{"compound": "NaSr₂AlP₃", "space_group": "C2/m, #12", "method": "r²SCAN shifted to the HSE06 gap", "static index of refraction (electronic only)": 2.67, "ε_inf": 7.14, "refractive index at 589 nm": 3.00, "birefringence Δn at long wavelengths": 0.144, "refractive-index anisotropy at 589 nm": 0.236, "direct-transition absorption onset at α = 1 × 10⁴ cm⁻¹ [eV]": 2.03}
{"compound": "CuBeP", "space_group": "P4/nmm, #129", "method": "r²SCAN shifted to the HSE06 gap", "static index of refraction (electronic only)": 3.52, "ε_inf": 12.4, "refractive index at 589 nm": 4.16, "birefringence Δn at long wavelengths": 0.012, "refractive-index anisotropy at 589 nm": 0.141, "direct-transition absorption onset at α = 1 × 10⁴ cm⁻¹ [eV]": 2.04}
{"compound": "RbAgMnCl₅", "space_group": "C2/c, #15", "method": "r²SCAN+U+rVV10 shifted to the HSE06 gap", "static index of refraction (electronic only)": 2.64, "ε_inf": 6.98, "birefringence Δn at long wavelengths": 1.867, "refractive-index anisotropy at 589 nm": 1.445, "direct-transition absorption onset at α = 1 × 10⁴ cm⁻¹ [eV]": 1.16, "calculated blueshift of the absorption onset from the bandgap [eV]": 0.02}
{"compound": "NaGdTiO4", "space_group": "P4/nmm", "method": "r²SCAN shifted to the HSE06 gap", "static index of refraction (electronic only)": 2.00, "ε_inf": 4.02, "refractive index at 589 nm": 2.05, "birefringence Δn at long wavelengths": 0.065, "refractive-index anisotropy at 589 nm": 0.063, "V-number": 33}
{"compound": "α-GaO(OH)", "method": "r²SCAN shifted to the HSE06 gap", "static index of refraction (electronic only)": 1.80, "ε_inf": 3.25, "refractive index at 589 nm": 1.82, "birefringence Δn at long wavelengths": 0.008, "refractive-index anisotropy at 589 nm": 0.007, "V-number": 59, "experiment": "refractive index 1.84 (orthorhombic)"}
{"compound": "Cs₂NaErF₆ double perovskite", "method": "r²SCAN shifted to the HSE06 gap", "remark": "4f levels left out", "static index of refraction (electronic only)": 1.50, "ε_inf": 2.25, "refractive index at 589 nm": 1.51, "V-number": 90, "direct-transition absorption onset at α = 1 × 10⁴ cm⁻¹ [eV]": 9.33, "calculated blueshift of the absorption onset from the bandgap [eV]": 0.03}
{"compound": "K3WCl2F6", "space_group": "P-3m1", "method": "r²SCAN+U shifted to the HSE06 gap", "static index of refraction (electronic only)": 1.57, "ε_inf": 2.48, "refractive index at 589 nm": 1.60, "birefringence Δn at long wavelengths": 0.001, "refractive-index anisotropy at 589 nm": 0.004, "direct-transition absorption onset at α = 1 × 10⁴ cm⁻¹ [eV]": 3.35}
{"compound": "Rb2MgZnF6", "space_group": "Fm-3m", "method": "r²SCAN shifted to the HSE06 gap", "static index of refraction (electronic only)": 1.48, "ε_inf": 2.18, "refractive index at 589 nm": 1.48, "V-number": 110, "direct-transition absorption onset at α = 1 × 10⁴ cm⁻¹ [eV]": 8.88, "calculated blueshift of the absorption onset from the bandgap [eV]": 0.63}